Simulation summary

When tetragonal Ru2NpSi2 (No. 139) is calculated with LDA (remark: other calculations of this phase find no net moment), the total spin moment per formula unit is 3.39 μB.
When hexagonal SnHgBa (No. 194) is calculated with r²SCAN+rVV10, the net magnetic moment is 0.00 μB/formula unit.
We ran r²SCAN+U on orthorhombic manganese metasilicate (No. 60) and found that its total magnetic moment is 0.00 μB per formula unit.
When Ag2MnSe3S (P21) is calculated with r²SCAN+rVV10, the total spin moment per formula unit is 0.00 μB.
When L12 Fe3Ni (Pm-3m) is calculated with WC, the magnetic moment per formula unit is 7.91 μB.
When tetragonal Sc2Cu2Sr3O5S2 (No. 139) is calculated with r2SCAN, the total spin moment per formula unit is 0.00 μB.
We ran PBEsol on rhombohedral Mn2SbBi (No. 166) (remark: another spin order may be lower) and found that its total spin moment per formula unit is 7.49 μB.
We ran PBE+U on ErFeO3 orthoferrite (remark: in its own antiferromagnetic order; 4f moments left out) and found that its net moment per formula unit is 0.00 μB.
We ran LDA on Sc3Co2Ga (P4/mmm) and found that its total magnetic moment per formula unit is 0.00 μB.
We ran r²SCAN+rVV10 on tetragonal Rb2SeBr2Cl4 (No. 139) and found that its net moment is 0.00 μB/formula unit.
When ZrTi5N4 (C2/m) is calculated with r2SCAN, the magnetic moment is 0.00 μB per formula unit.
When monoclinic HfInAuF6 (No. 4) is calculated with r2SCAN, the total magnetic moment per formula unit is 0.00 μB.
We ran r2SCAN on hexagonal GaScTe3 (No. 193) and found that its magnetic moment is 0.00 μB per formula unit.
We ran r2SCAN on tetragonal GdYbP2O8 (No. 119) and found that its net moment is 0.00 μB/formula unit.
We ran r²SCAN+rVV10 on orthorhombic Bi2TlF7 (No. 65) and found that its total spin moment per formula unit is 0.00 μB.
When FeB-type titanium monosilicide is calculated with r2SCAN, the net magnetisation is 0.00 μB per formula unit.
We ran r2SCAN on tetragonal Ga3Pd12V (No. 123) and found that its net moment per formula unit is 0.00 μB.
When braunite Mn7SiO12 is calculated with r²SCAN+D4, the magnetic moment per formula unit is 29.0 μB.
We ran r²SCAN+rVV10 on hexagonal boron sulfide (No. 176) and found that its total magnetic moment per formula unit is 0.00 μB.
When tetragonal C4H12F2CuN20 (No. 104) is calculated with LDA (remark: another spin order may be lower), the net magnetic moment is 1.00 μB per formula unit.
We ran r²SCAN+rVV10 on CrSeBr (Pmmn) (remark: the magnetic order is undecided) and found that its magnetic moment is 3.0 μB/formula unit.
We ran r2SCAN on trigonal Al2CaSi2 (No. 164) and found that its net moment is 0.00 μB/formula unit.
When Al2Ge3Se2 (R-3m) is calculated with r²SCAN+rVV10, the total magnetic moment is 0.00 μB/formula unit.
We ran r2SCAN on C40 niobium disilicide and found that its net moment is 0.00 μB/formula unit.
We ran LDA on FePd6Cu (P4/mmm) and found that its total spin moment is 4.15 μB per formula unit.
We ran r²SCAN+rVV10 on monoclinic TlAsS2 (No. 4) and found that its total magnetic moment per formula unit is 0.00 μB.
When BiSb2Te3 (P-3m1) is calculated with LDA, the magnetic moment per formula unit is 0.00 μB.
When cubic W2Cu2O6Se (No. 227) is calculated with r2SCAN, the magnetic moment per formula unit is 0.00 μB.
We ran r2SCAN on rhombohedral ScZnCuF6 (No. 146) and found that its total magnetic moment is 0.00 μB/formula unit.
When monoclinic NaH2F6B (No. 5) is calculated with r²SCAN+rVV10, the total magnetic moment is 0.00 μB/formula unit.
When orthorhombic ferric arsenate (No. 65) is calculated with HSE06, the M_tot per f.u. is 0.00 Bohr magnetons.
When Zr4MnIr3 (I4/mmm) is calculated with r2SCAN, the total magnetic moment is 3.14 μB per formula unit.